Simulation summary

FeGaGe (F-43m, No. 216) | HSE06 (remark: doubtful: a missing or small moment may come from starting with too little spin, or none) | unit cell volume (Z = 4): 175.4 Å³
marcasite-type ruthenium diarsenide | SevenNet-l3i5 (machine-learned potential) | unit cell volume (6 atoms): 103.5 Å³
cubic perovskite PTO | AM05 | unit cell volume (Z = 1): 60.83 Å³
rock-salt AgCl (Fm-3m) | PBE | unit cell volume: 178.3 Å³ | number of formula units Z: 4
CaBi$_{2}$Te$_{4}$ (R-3m, No. 166) | r2SCAN+rVV10 | unit cell volume (hexagonal axes): 725.5 Å³ | number of atoms in the cell: 21
β-RbCrCl$_{3}$ (C2/m, No. 12) | PET-OMat-S (machine-learned potential) (remark: not the ground state) | unit cell volume: 566.9 Å³ | number of formula units Z: 4
NaAuS (P6$_{3}$/mmc, No. 194) | r2SCAN | volume of the conventional unit cell: 125.3 Å³ | number of formula units Z: 2
CaVCl$_{5}$ (C2/c, No. 15) | PBEsol | unit-cell volume (28 atoms): 695.6 Å³
MnO2 (Fd-3m) | r2SCANh | unit-cell volume: 511.2 Å³ | number of atoms in the cell: 48
Li$_{2}$HSCl (Pnma, No. 62) | r2SCAN | unit-cell volume (20 atoms): 356.4 Å³
Au$_{3}$AsSe$_{4}$ (P-43m, No. 215) | LDA | conventional cell volume: 195.9 Å³ | number of atoms in the cell: 8
Ti2Ni2AlP (R3m) | PBE | unit cell volume (hexagonal axes): 265.0 Å³ | number of formula units Z: 3
Ca$_{2}$SnO$_{4}$ (calcium orthostannate) (Pbam, No. 55) | rigid-ion Morse (force field) | cell volume V (14 atoms): 184.3 Å³
Na4Li2ZnGa2 (Cm) | PBEsol | cell volume V (18 atoms): 419.4 Å³
CrMoN$_{2}$ (P3m1, No. 156) | MACE-MPA-0 (machine-learned potential) | unit cell volume (Z = 2): 74.17 Å³
α-nickel(II) pyrophosphate | r2SCAN+U | unit cell volume (44 atoms): 473.4 Å³ | volume per atom: 10.76 Å³
Tl$_{2}$Ga$_{2}$S$_{3}$Te (P3m1, No. 156) | r2SCAN+D3(BJ) | unit cell volume: 214.7 Å³ | number of formula units Z: 1
Sr3TaF11 (Fmmm) | r2SCAN+rVV10 | unit-cell volume: 1668 Å³ | number of formula units Z: 8
Gd$_{2}$MoRu$_{3}$ (P6$_{3}$/mmc, No. 194) | r2SCAN | unit-cell volume (Z = 2): 219.4 Å³
Pm$_{2}$Mo$_{3}$O$_{12}$ (C2/c, No. 15) | HSE06 | volume of the unit cell (68 atoms): 983.3 Å³ | volume per atom: 14.46 Å³
Cd$_{4}$PbS$_{4}$Se (R3m, No. 160) | r2SCAN | unit-cell volume (hexagonal axes, Z = 3): 835.3 Å³ | volume per atom: 27.84 Å³
CeIrIn$_{5}$ (P4/mmm, No. 123) | r2SCAN | cell volume V (7 atoms): 165.7 Å³
Cs$_{5}$U$_{2}$F$_{12}$ (C2/m, No. 12) | r2SCAN+U | volume of the unit cell: 847.0 Å³ | number of formula units Z: 2 | volume per atom: 22.29 Å³
Ca$_{2}$PtO$_{4}$ (Cmmm, No. 65) | HSE06 | unit cell volume: 201.0 Å³ | number of atoms in the cell: 14